First-principles data

| compound | space group | method | unit cell volume [Å³] | number of formula units Z | volume per atom [Å³] |
|---|---|---|---|---|---|
| RhCu | P4/nmm | DFT-PBEsol | 50.13 | 2 | 12.53 |